First-principles data

a calculation of effective masses (r²SCAN on HSE06's structure, without spin-orbit coupling) predicts that strontium lead aluminum oxide (Sr₂Pb₂Al₂O₇) (#164) has a minimum eigenvalue of the hole effective-mass tensor of 1.11 m0, an effective hole mass m_h* along the direction of largest mass of 4.33 m0, a splitting between the top two valence bands at the VBM of 0.16 eV, a smallest vertical gap to the next band up among states near the conduction band edge of 1.78 eV and a smallest separation ΔE_min to the next band for near-edge hole states of 0.09 eV.
a calculation of effective masses (r²SCAN on HSE06's structure, without spin-orbit coupling) predicts that CdGeSiO5 (C2/c) has a minimum eigenvalue of the hole effective-mass tensor of 1.84 m0, an effective hole mass m_h* along the direction of largest mass of 36.25 m0, a splitting between the top two valence bands at the VBM of 0.37 eV, a smallest vertical gap to the next band up among states near the conduction band edge of 2.49 eV and a smallest separation ΔE_min to the next band for near-edge hole states of 0.08 eV.
a calculation of effective masses (r²SCAN on HSE06's structure, without spin-orbit coupling) predicts that NaYO2 (P63/mmc) has a minimum eigenvalue of the hole effective-mass tensor of 1.31 m0, an effective hole mass m_h* along the direction of largest mass of 3.00 m0, a splitting between the top two valence bands at the VBM of 0.46 eV, a smallest vertical gap to the next band up among states near the conduction band edge of 1.23 eV, a smallest separation ΔE_min to the next band for near-edge hole states of 0.19 eV and an absolute CBM offset between spin channels of 0.00 eV.
a calculation of effective masses (r²SCAN on HSE06's structure, without spin-orbit coupling) gives zinc metagermanate ilmenite a minimum eigenvalue of the hole effective-mass tensor of 1.88 m0, an effective hole mass m_h* along the direction of largest mass of 4.86 m0, a splitting between the top two valence bands at the VBM of 0.31 eV, a smallest vertical gap to the next band up among states near the conduction band edge of 3.67 eV and a smallest separation ΔE_min to the next band for near-edge hole states of 0.00 eV.
r²SCAN+D4 predicts that Hf₂NbHS₆ (#160) has a minimum eigenvalue of the hole effective-mass tensor of 0.34 m0, a splitting between the top two valence bands at the VBM of 0.00 eV and an average in-plane m_h* of 0.34 m0.
a calculation of effective masses (r²SCAN on HSE06's structure, without spin-orbit coupling) gives HgAs₂O₆ (#162) a minimum eigenvalue of the hole effective-mass tensor of 0.73 m0, an effective hole mass m_h* along the direction of largest mass of 1.34 m0, a splitting between the top two valence bands at the VBM of 0.00 eV, a smallest vertical gap to the next band up among states near the conduction band edge of 4.12 eV and a smallest separation ΔE_min to the next band for near-edge hole states of 0.00 eV.
a calculation of effective masses (r²SCAN on HSE06's structure, without spin-orbit coupling) gives calcium tin nitride (CaSnN₂) (#122) a minimum eigenvalue of the hole effective-mass tensor of 0.60 m0, an effective hole mass m_h* along the direction of largest mass of 3.56 m0, a splitting between the top two valence bands at the VBM of 0.49 eV, a smallest vertical gap to the next band up among states near the conduction band edge of 2.67 eV, a smallest separation ΔE_min to the next band for near-edge hole states of 0.39 eV and a r2SCAN mean effective mass m* of the heavier carrier type of 1.35 m0.
a calculation of effective masses (r²SCAN on HSE06's structure, without spin-orbit coupling) predicts that sodium copper zirconium selenide (NaCuZrSe₃) (#62) has a minimum eigenvalue of the hole effective-mass tensor of 0.36 m0, a splitting between the top two valence bands at the VBM of 0.02 eV, a smallest vertical gap to the next band up among states near the conduction band edge of 0.00 eV, a smallest separation ΔE_min to the next band for near-edge hole states of 0.00 eV, an absolute CBM offset between spin channels of 0.00 eV and an energy separation between the VBM and the opposite-spin valence band edge of 0.00 eV.
a calculation of effective masses (r²SCAN on HSE06+D3's structure, without spin-orbit coupling) predicts that antimony sulfide iodide (#62) has a minimum eigenvalue of the hole effective-mass tensor of 0.52 m0, an effective hole mass m_h* along the direction of largest mass of 1.30 m0, a splitting between the top two valence bands at the VBM of 0.30 eV, a smallest vertical gap to the next band up among states near the conduction band edge of 0.00 eV, a smallest separation ΔE_min to the next band for near-edge hole states of 0.00 eV and a r2SCAN mean effective mass m* of the heavier carrier type of 0.79 m0.
a calculation of effective masses (r²SCAN on HSE06's structure, without spin-orbit coupling) gives TlSbO₃ (#148) a minimum eigenvalue of the hole effective-mass tensor of 0.48 m0, an effective hole mass m_h* along the direction of largest mass of 2.66 m0, a splitting between the top two valence bands at the VBM of 1.16 eV, a smallest vertical gap to the next band up among states near the conduction band edge of 2.32 eV and a smallest separation ΔE_min to the next band for near-edge hole states of 0.99 eV.
a calculation of effective masses (r²SCAN on HSE06+D3's structure, without spin-orbit coupling) predicts that thallium aluminum selenide (TlAlSe₂) (#140) has a minimum eigenvalue of the hole effective-mass tensor of 0.35 m0, an effective hole mass m_h* along the direction of largest mass of 4.89 m0, a splitting between the top two valence bands at the VBM of 0.82 eV, a smallest vertical gap to the next band up among states near the conduction band edge of 2.80 eV, a smallest separation ΔE_min to the next band for near-edge hole states of 0.65 eV and a r2SCAN mean effective mass m* of the heavier carrier type of 0.51 m0.
a calculation of effective masses (r²SCAN on HSE06's structure, without spin-orbit coupling) predicts that zinc tungsten oxide (Zn₃WO₆) (#146) has a minimum eigenvalue of the hole effective-mass tensor of 1.18 m0, an effective hole mass m_h* along the direction of largest mass of 7.51 m0, a splitting between the top two valence bands at the VBM of 0.06 eV, a smallest vertical gap to the next band up among states near the conduction band edge of 0.39 eV and a smallest separation ΔE_min to the next band for near-edge hole states of 0.00 eV.
DFT-r2SCAN gives Sr₃SnSe₂S₂ (#42) a minimum eigenvalue of the hole effective-mass tensor of 0.15 m0, an effective hole mass m_h* along the direction of largest mass of 8.93 m0, a hole density-of-states effective mass of 0.67 m0, a splitting between the top two valence bands at the VBM of 1.96 eV, a smallest separation ΔE_min to the next band for near-edge hole states of 1.84 eV and an energy separation between the VBM and the opposite-spin valence band edge of 0.00 eV.
a calculation of effective masses (r²SCAN on HSE06's structure, without spin-orbit coupling) gives Cd2GeO4 (I4/mmm) a minimum eigenvalue of the hole effective-mass tensor of 2.55 m0, an effective hole mass m_h* along the direction of largest mass of 3.36 m0, a splitting between the top two valence bands at the VBM of 0.24 eV, a r2SCAN minimum direct CB1–CB2 splitting near the CBM of 2.97 eV and a smallest separation ΔE_min to the next band for near-edge hole states of 0.01 eV.
a calculation of effective masses (r²SCAN on HSE06's structure, without spin-orbit coupling) gives strontium zinc oxide (#62) a minimum eigenvalue of the hole effective-mass tensor of 0.90 m0, an effective hole mass m_h* along the direction of largest mass of 29.91 m0, a splitting between the top two valence bands at the VBM of 0.01 eV, a smallest vertical gap to the next band up among states near the conduction band edge of 1.27 eV and a smallest separation ΔE_min to the next band for near-edge hole states of 0.00 eV.
a calculation of effective masses (r²SCAN on HSE06's structure, without spin-orbit coupling) predicts that ZnAlAsSe (#25) has a minimum eigenvalue of the hole effective-mass tensor of 0.16 m0, an effective hole mass m_h* along the direction of largest mass of 5.15 m0, a splitting between the top two valence bands at the VBM of 0.42 eV, a smallest vertical gap to the next band up among states near the conduction band edge of 0.77 eV, a smallest separation ΔE_min to the next band for near-edge hole states of 0.34 eV and a r2SCAN mean effective mass m* of the heavier carrier type of 0.41 m0.
a calculation of effective masses (r²SCAN on HSE06's structure, without spin-orbit coupling) predicts that La2ThO4Te (P4/mmm) has a minimum eigenvalue of the hole effective-mass tensor of 0.45 m0, an effective hole mass m_h* along the direction of largest mass of 20.61 m0, a splitting between the top two valence bands at the VBM of 1.52 eV, a smallest vertical gap to the next band up among states near the conduction band edge of 0.32 eV, a smallest separation ΔE_min to the next band for near-edge hole states of 0.00 eV and an absolute CBM offset between spin channels of 0.00 eV.
r²SCAN+D4 predicts that TaMoSe₃Br (#156) has a minimum eigenvalue of the hole effective-mass tensor of 0.83 m0, a splitting between the top two valence bands at the VBM of 0.98 eV and an average in-plane m_h* of 0.83 m0.
a calculation of effective masses (r²SCAN on HSE06's structure, without spin-orbit coupling) gives Ba₂TiPoO₆ (#148) a minimum eigenvalue of the hole effective-mass tensor of 0.42 m0, an effective hole mass m_h* along the direction of largest mass of 0.43 m0, a splitting between the top two valence bands at the VBM of 1.68 eV, a smallest vertical gap to the next band up among states near the conduction band edge of 0.07 eV and a smallest separation ΔE_min to the next band for near-edge hole states of 1.49 eV.
a calculation of effective masses (r²SCAN on HSE06's structure, without spin-orbit coupling) predicts that zinc-blende cuprous bromide has a minimum eigenvalue of the hole effective-mass tensor of 1.43 m0, an effective hole mass m_h* along the direction of largest mass of 1.43 m0, a splitting between the top two valence bands at the VBM of 0.00 eV, a smallest vertical gap to the next band up among states near the conduction band edge of 5.00 eV, a smallest separation ΔE_min to the next band for near-edge hole states of 0.00 eV and a r2SCAN mean effective mass m* of the heavier carrier type of 1.43 m0. Experiment gives CuBr (F-43m) a hole mass of 1.4 m_e (weighted average).
a calculation of effective masses (r²SCAN on HSE06's structure, without spin-orbit coupling) predicts that KNbSe2 (P63/mmc) has a minimum eigenvalue of the hole effective-mass tensor of 0.42 m0, an effective hole mass m_h* along the direction of largest mass of 0.80 m0, a splitting between the top two valence bands at the VBM of 0.76 eV, a smallest vertical gap to the next band up among states near the conduction band edge of 0.31 eV, a smallest separation ΔE_min to the next band for near-edge hole states of 0.51 eV and a r2SCAN mean effective mass m* of the heavier carrier type of 0.85 m0.
a calculation of effective masses (r²SCAN on HSE06+D3's structure, without spin-orbit coupling) gives NaGaSe2 (I4/mcm) a minimum eigenvalue of the hole effective-mass tensor of 0.50 m0, an effective hole mass m_h* along the direction of largest mass of 1.42 m0, a splitting between the top two valence bands at the VBM of 0.59 eV, a smallest vertical gap to the next band up among states near the conduction band edge of 2.21 eV, a smallest separation ΔE_min to the next band for near-edge hole states of 0.35 eV and a r2SCAN mean effective mass m* of the heavier carrier type of 0.64 m0.
a calculation of effective masses (r²SCAN on HSE06's structure, without spin-orbit coupling) predicts that scandium gallium nitride (ScGa₂N₃) (#36) has a minimum eigenvalue of the hole effective-mass tensor of 2.20 m0, an effective hole mass m_h* along the direction of largest mass of 12.29 m0, a splitting between the top two valence bands at the VBM of 0.38 eV, a smallest vertical gap to the next band up among states near the conduction band edge of 0.18 eV and a smallest separation ΔE_min to the next band for near-edge hole states of 0.07 eV.
a calculation of effective masses (r²SCAN on HSE06+D3's structure, without spin-orbit coupling) predicts that Ge₂SbSeBr₂ (#164) has a minimum eigenvalue of the hole effective-mass tensor of 0.25 m0, a splitting between the top two valence bands at the VBM of 0.00 eV, a smallest vertical gap to the next band up among states near the conduction band edge of 0.12 eV and a smallest separation ΔE_min to the next band for near-edge hole states of 0.00 eV.
a calculation of effective masses (r²SCAN on HSE06's structure, without spin-orbit coupling) predicts that gallium orthophosphate (#82) has a minimum eigenvalue of the hole effective-mass tensor of 10.99 m0, an effective hole mass m_h* along the direction of largest mass of 22.11 m0, a splitting between the top two valence bands at the VBM of 0.33 eV, a smallest vertical gap to the next band up among states near the conduction band edge of 3.79 eV and a smallest separation ΔE_min to the next band for near-edge hole states of 0.00 eV.
a calculation of effective masses (r²SCAN on HSE06's structure, without spin-orbit coupling) predicts that ZnInPS (R3m) has a minimum eigenvalue of the hole effective-mass tensor of 0.35 m0, an effective hole mass m_h* along the direction of largest mass of 2.48 m0, a splitting between the top two valence bands at the VBM of 0.00 eV, a smallest vertical gap to the next band up among states near the conduction band edge of 1.18 eV, a smallest separation ΔE_min to the next band for near-edge hole states of 0.00 eV and a r2SCAN mean effective mass m* of the heavier carrier type of 0.48 m0.
a calculation of effective masses (r²SCAN on HSE06's structure, without spin-orbit coupling) predicts that chalcopyrite magnesium silicon nitride (#122) has a minimum eigenvalue of the hole effective-mass tensor of 1.55 m0, an effective hole mass m_h* along the direction of largest mass of 1.92 m0, a splitting between the top two valence bands at the VBM of 0.65 eV, a smallest vertical gap to the next band up among states near the conduction band edge of 0.88 eV and a smallest separation ΔE_min to the next band for near-edge hole states of 0.19 eV.
a calculation of effective masses (r²SCAN on HSE06's structure, without spin-orbit coupling) gives hexagonal InGaO₃ (#194) a minimum eigenvalue of the hole effective-mass tensor of 1.53 m0, an effective hole mass m_h* along the direction of largest mass of 4.17 m0, a splitting between the top two valence bands at the VBM of 0.28 eV, a smallest vertical gap to the next band up among states near the conduction band edge of 1.91 eV and a smallest separation ΔE_min to the next band for near-edge hole states of 0.01 eV.
a calculation of effective masses (r²SCAN on HSE06's structure, without spin-orbit coupling) predicts that GaSnSbO₆ (#8) has a minimum eigenvalue of the hole effective-mass tensor of 2.03 m0, an effective hole mass m_h* along the direction of largest mass of 14.8 m0, a splitting between the top two valence bands at the VBM of 0.22 eV, a r2SCAN minimum direct CB1–CB2 splitting near the CBM of 3.23 eV and a smallest separation ΔE_min to the next band for near-edge hole states of 0.08 eV.
a calculation of effective masses (r²SCAN on HSE06's structure, without spin-orbit coupling) predicts that calcium gold oxide (CaAu₂O₄) (#88) has a minimum eigenvalue of the hole effective-mass tensor of 5.04 m0, an effective hole mass m_h* along the direction of largest mass of 5.92 m0, a splitting between the top two valence bands at the VBM of 0.25 eV, a smallest vertical gap to the next band up among states near the conduction band edge of 0.57 eV and a smallest separation ΔE_min to the next band for near-edge hole states of 0.00 eV.
a calculation of effective masses (r²SCAN on HSE06's structure, without spin-orbit coupling) gives RaBaS2 (R-3m) a minimum eigenvalue of the hole effective-mass tensor of 0.98 m0, an effective hole mass m_h* along the direction of largest mass of 1.03 m0, a splitting between the top two valence bands at the VBM of 0.00 eV, a r2SCAN minimum direct CB1–CB2 splitting near the CBM of 2.82 eV and a smallest separation ΔE_min to the next band for near-edge hole states of 0.00 eV.
a calculation of effective masses (r²SCAN on HSE06's structure, without spin-orbit coupling) gives Al₂Ge₂O₇ (#12) a minimum eigenvalue of the hole effective-mass tensor of 2.83 m0, an effective hole mass m_h* along the direction of largest mass of 22.17 m0, a splitting between the top two valence bands at the VBM of 0.48 eV, a smallest vertical gap to the next band up among states near the conduction band edge of 2.26 eV and a smallest separation ΔE_min to the next band for near-edge hole states of 0.25 eV.